Formula & Symmetry & Case & Functional & Zero-phonon energy for hole capture at a centre of charge -1 [eV] & Reorganization energy for hole capture by the q = -1 defect [eV] & avg. phonon energy (h⁺ capture at q = -1) [meV] & Classical barrier ΔEb for non-radiative hole capture in the -1 charge state [eV] & Vertical emission energy for radiative hole capture by the -1 state [eV] & Luminescence band width at 300 K for capture of a hole by the defect with charge -1 [eV] \\
\hline
B1 Cl2 K1 O3 Zn2 & R32 & N at the O position & r²SCAN with HSE06 band edges & 3.11 & 1.04 & 88 & 1.04 & 2.07 & 0.74 \\